TiCu3Si (space group P4/nmm) by r²SCAN -> energy of formation -0.3 eV/atom
cubic ordered ZnSe0.75S0.25 (space group P-43m, cubic) by r²SCAN -> band edge's slope at 300 K (conduction edge at a fixed lattice) -0.18 meV/K, band edge's zero point shift (conduction edge at a fixed lattice) -31 meV, band edge's shift at 300 K (conduction edge at a fixed lattice) -71 meV